DFT results

Task: estimate the GGA-PBEsol result for CsIn5Bi2 (space group P3m1).
Answer: unit cell volume (Z = 1) 279.7 Å³

Task: estimate the r²SCAN result for Mn2AlO5(OH) (space group Pmn2_1).
Answer: volume of the unit cell 166.4 Å³, number of atoms in the cell 20 and volume per atom 8.320 Å³

Task: estimate the r²SCAN+rVV10 result for VTe4 (space group P4/mcc).
Answer: unit cell volume 293.5 Å³, number of atoms in the cell 10 and volume per atom 29.35 Å³

Task: estimate the GGA-PBEsol result for CaZnO2 (space group Pmmn).
Answer: unit cell volume (8 atoms) 92.06 Å³ and volume per atom 11.51 Å³

Task: estimate the MACE-MPA-0 (machine-learned potential) result for Mo2CrPdN (space group P4/mmm).
Answer: volume of the conventional unit cell (Z = 1) 66.09 Å³ and volume per atom 13.22 Å³

Task: estimate the r²SCAN+rVV10 result for monoclinic silver orthovanadate.
Answer: volume of the conventional unit cell (Z = 4) 450.9 Å³

Q: What does GGA-PBEsol give for double perovskite Ba2ZnMoO6?
A: The unit cell volume is 523.6 Å³, the number of formula units Z is 4 and the volume per atom is 13.09 Å³.

Task: estimate the GGA-PBEsol result for RbPt2Se3 (space group R-3m).
Answer: cell volume (hexagonal axes, Z = 6) 957.2 Å³

Q: What does vdW-DF-C09 give for CoPt2NiGe4 (space group Pm)?
A: The unit cell volume is 118.7 Å³ and the number of formula units Z is 1.

Task: estimate the r²SCAN result for Li7Zr4N7 (space group P3m1).
Answer: volume of the unit cell (18 atoms) 200.9 Å³

Q: What does r²SCAN give for Sr2PtZn3 (space group Cm)?
A: The conventional cell volume is 283.8 Å³ and the number of atoms in the cell is 12.

Q: What does r²SCAN give for Ga6AlN3Sb4 (space group Imm2)?
A: The cell volume (28 atoms) is 564.8 Å³ and the volume per atom is 20.17 Å³.

Q: What does MACE-MPA-0 (machine-learned potential) give for Sc2O2Se (space group I4/mmm)?
A: The cell volume is 149.0 Å³ and the number of atoms in the cell is 10.

Task: estimate the r²SCAN result for Ag2AlO(BO3) (space group P2_1/c).
Answer: unit-cell volume (32 atoms) 412.5 Å³ and volume per atom 12.89 Å³

Q: What does PET-MAD-S 1.6 (machine-learned potential) give for ordered Sc0.5In0.5N (space group P4/nmm)?
A: The unit cell volume (8 atoms) is 95.54 Å³.

Q: What does HSE give for Nd2BiO2 (space group I4/mmm)?
A: The conventional cell volume is 228.9 Å³ and the number of atoms in the cell is 10.